DFT results

tantalum cobalt arsenide (TaCo₂As₃) (No. 62) by r2SCAN+rVV10 -> net moment per formula unit 2.48 μB
TiTa₂AgZnSn₂Ge (No. 8) by r²SCAN (remark: the magnetic order is undecided) -> magnetic moment 0.07 μB/formula unit
Pd₄CuIn intermetallic (No. 156) by MS1 (remark: doubtful: a missing or small moment may come from starting with too little spin, or none) -> total magnetic moment per formula unit 0.00 μB
cesium magnesium chloride (Cs₄Mg₃Cl₁₀) (No. 64) by r2SCAN+rVV10 -> magnetic moment per formula unit 0.00 μB
Ho₂Ac(OH)₉ (No. 176) by r²SCAN (remark: 4f moments left out) -> total magnetic moment 0.00 μB/formula unit
CuZn2GaTe4 (I-42m) by r²SCAN -> net magnetic moment 0.00 μB/formula unit
yttrium vanadium sulfide (YV₆S₈) (No. 1) by r²SCAN -> magnetic moment 0.00 μB/formula unit
Y₂MnBBi (No. 5) by r2SCAN+rVV10 (remark: the magnetic order is undecided) -> total spin moment 1.11 μB per formula unit
zinc-blende AlAs (F-43m) by r²SCAN -> magnetic moment per formula unit 0.00 μB
Sc3TaC2NBr (P63mc) by r²SCAN -> total spin moment per formula unit 0.00 μB
NiZn₃ intermetallic (No. 185) by r²SCAN -> total magnetic moment 0.00 μB/formula unit
CeTi₇Fe₈ intermetallic (No. 221) by r²SCAN -> total spin moment 5.51 μB/formula unit
AgHgAsTe3 (Cc) by r2SCAN+rVV10 -> total magnetic moment 0.00 μB/formula unit
ThTiO4 (I41/amd) by r²SCAN -> magnetic moment per formula unit 0.00 μB
Y6AgSi2S14 (P1) by r²SCAN -> total magnetic moment 0.00 μB per formula unit
A-site-ordered perovskite calcium copper titanium oxide by HSE -> total spin moment 0.00 μB/formula unit